DFT results

Formula  Space group  Case  Method  Remark  Result
trigonal Ti3SeCl7  P3  at T = 300 K  r2SCAN+U+rVV10  -  phonon thermal conductivity along the a axis 4.0 W/m·K; κL along b 4.0 W/m·K; lattice part of the thermal conductivity along c 0.99 W/m·K
tetragonal Ru2HfSn  P4/mmm  -  DFT-r2SCAN  -  imaginary part of the dielectric constant due to interband transitions at 3 eV 16; imaginary part of the dielectric constant due to interband transitions at 5 eV 16
ZnSnSeTe  Amm2  -  SOGGA11  doubtful: it includes the strain energy of another functional's geometry  formation energy per atom -0.15 eV atom⁻¹
orthorhombic V5Co  Cmmm  -  DFT-r2SCAN  -  ratio of absorption cross-section to particle volume for a small sphere suspended in water at wavelengths of 400 to 700 nm 10 μm²/μm³; ratio of absorption cross-section to particle volume for a small sphere suspended in water at wavelengths of 700 to 1350 nm 3.8 μm²/μm³
hexagonal ScZr6TiB16  P6/mmm  -  DFT-r2SCAN  -  total magnetic moment per atom 0.00 μB/atom
hexagonal ZnSc4N3  P63/mmc  -  a learned potential, on a structure that the potential relaxed and DFT didn't  -  equilibrium volume V0 from ML force field relaxation only (no DFT relaxation) 13.50 Å3/atom; MLFF formation energy E_form of the MLFF-optimised structure without DFT re-optimisation -1.618 eV atom⁻¹; machine-learned force field energy above the hull of competing phases (MLFF-optimised geometry, not optimised by DFT) 69 meV/atom
NaCePuCl6  P42nm  -  r2SCAN+U  -  V/N 31.3 Å3/atom
Rb2NaBP2  C2/m  -  r2SCAN+rVV10  -  EFG Vzz (Na) 0.60 ×10²¹ V/m²; ηQ(Na) 0.56; modulus of the sodium nuclear quadrupole coupling e²Qq/h 1.50 MHz; highest zero-field quadrupole resonance frequency of the Na nuclei 0.789 MHz
Pb2Hf2Ge11O30  C2/m  -  r2SCAN+rVV10  -  shear modulus μ 120 GPa; Young's modulus E 307 GPa
AuCu3-type YbSn3  -  -  DFT-r2SCAN  -  shear modulus μ 27.3 GPa; Young's modulus E 70.3 GPa; lateral contraction ratio ν 0.29; D_calc 8.56 g/cm^3; hydrostatic bulk modulus 55.2 GPa; AU 0.12
tetragonal MgPd2Ag  P4/mmm  -  DFT-r2SCAN  -  single-crystal elastic constant C11 174 GPa; single-crystal elastic constant C12 79.9 GPa; single-crystal elastic constant C13 118 GPa; single-crystal elastic constant C33 145 GPa; single-crystal elastic constant C44 76.4 GPa; single-crystal elastic constant C66 48.6 GPa
cubic BaBi3(2 1 0)  Pm-3m  -  r2SCAN+rVV10  -  workfunction 3.50 eV